Calculated properties

formula	space group	case	experiment	method	remark	result
Bi2 Cl8 Hg3 S2	C2/m, no. 12	-	-	r²SCAN+rVV10	-	electron effective mass along [010] 0.82 m₀; electron eff. mass (9° off the (100) normal) 1.6 m₀; m$_e$* at 9° from c 3.0 m₀
Cl2 I4 Rb2 Zr1	C2/m, no. 12	-	-	rMS-RPBEl	-	m$_h$* (harmonic average over directions) 1.463 m₀
OsF6	Pnma	-	density = 5.1 g/cm³ (orthorhombic)	r²SCAN+rVV10	-	E above hull 0.0 meV/atom; cohesive energy of the solid 3.90 eV per atom; density 5.48 g/cm3; DFT+SOC formation energy -1.923 eV per atom; cohesive energy including spin-orbit coupling 3.86 eV per atom
Bi2 Li3 Sm1	P$\bar{3}$m1, no. 164	-	-	r2SCAN	metallic, and in good metals electrons carry most of the heat	K/μ 1.30; longitudinal sound velocity v$_L$ 3.44 km/s; transverse wave speed c$_T$ 2.12 km/s; mean sound speed 2.34 km/s; Debye temperature (Θ$_D$) 244 K; κ$_{ph}$,min 0.52 W/mK
B1 AlN	-	antisite Al on the N sublattice	-	HSE06	further charges may be stable	(1+/0) level relative to the valence band maximum 3.21 eV; (1+/0) level's depth below the conduction band minimum 2.85 eV; (0/1-) level relative to the valence band maximum 3.41 eV; (0/1-) level's depth below the conduction band minimum 2.65 eV; (1-/2-) level relative to the valence band maximum 3.87 eV; (1-/2-) level's depth below the conduction band minimum 2.19 eV
Ga1 In1 S1 Se3 Zn1	P1, no. 1	-	-	r²SCAN+rVV10	-	elastic constant C$_{11}$ 60.5 GPa; elastic constant C$_{12}$ 29.5 GPa; elastic constant C$_{13}$ 36.2 GPa; elastic constant C$_{22}$ 61.1 GPa; elastic constant C$_{23}$ 36.3 GPa; elastic constant C$_{33}$ 63.3 GPa
3C-SiC	F$\bar{4}$3m, no. 216	Zn dopant on a Si site	-	DD-RSH-CAM	-	0–0 transition energy for electron capture starting from charge state 0 1.44 eV; E$_{rel}$ (e⁻ capture at q = 0) 0.32 eV; average phonon energy for electron capture in charge state 0 66 meV; lower-bound estimate of the Huang–Rhys parameter S for electron trapping in charge state 0 4.8; classical CC-diagram barrier to nonradiative electron trapping by a defect of charge 0 1.00 eV; emission peak energy for radiative electron capture in charge state 0 1.12 eV
Bi2 Fe1 Pt1 Zr2	I$\bar{4}$2d, no. 122	-	-	r2SCAN	signs depend on the cell's orientation	piezoelectric coefficient d$_{14}$ 14.6 pC/N; piezoelectric coefficient d$_{36}$ 32.6 pC/N
SrGa4O7	C2/c	-	-	r2SCAN	-	bulk modulus 101 GPa
α-PbO2-type SnO$_2$	-	-	SnO2 (P42/mnm): electronic permittivity = 4.1 (approximate value)	r2SCAN	-	ε$_∞$ (r2SCAN) 4.21
glassy Al$_{25}$Si$_{12.5}$O$_{62.5}$	-	holes trapped by the film itself, mean over sites	-	HSE06	this method failed its lab check; a learned potential made the glass; HSE06 spreads holes too much in silica	effective on-site correlation energy U at charge +1 0.33 eV
Ca1 F2	Fm$\bar{3}$m, no. 225	vanadium dopant on a Ca site	-	DD-RSH-CAM	-	(0/1-) level relative to the valence band maximum 12.24 eV; (0/1-) level's depth below the conduction band minimum 1.10 eV
O9 P3 Ti1	Cc, no. 9	-	-	r²SCAN+U	-	E above hull 7 meV/atom; density 2.82 g/cm3
I1 Mo1 Ta1 Te3	Pmmn, no. 59	-	-	r²SCAN+rVV10	-	V/N 26.6 Å^3/atom
LaScZn2	P4/mmm	-	-	r2SCAN	-	formation energy -0.34 eV per atom
Nd2B8O15	P2/c	-	-	r2SCAN	4f levels left out	pressure coefficient of the band gap dE_g/dP 16.1 meV/GPa; theoretical hydrostatic deformation potential of the gap (dE_g/dlnV) -3.15 eV; theoretical dE_g^dir/d ln V -3.14 eV; bulk modulus 195 GPa